Calculations on Ca2Co in C2/m with r2SCAN+rVV10 yield a unit cell volume of 358.6 Å³, a number of atoms in the cell of 12 and a volume per atom of 29.88 Å³.
With GGA-PBEsol, we obtain for ZrTe in Fm3̄m a unit cell volume (8 atoms) of 195.0 Å³.